First-principles data

When tetragonal Bi<sub>2</sub>Ca<sub>2</sub>Sr<sub>2</sub>O (I4/mmm) is calculated with r2SCAN, the ε<sub>∞</sub> (r2SCAN) is 8.29.